Calculated properties

HfTaVSi₆ (P2, #3) by DFT (PBEsol) → phonon-limited resistivity at 300 K 18 μΩ cm
CoCuIn₃ (P3m1, #156) by DFT (PBEsol) → phonon-limited resistivity at 300 K 11 μΩ cm
Ti₂Al₃ (P4/m, #83) by DFT (PBEsol) → phonon-limited resistivity at 300 K 31 μΩ cm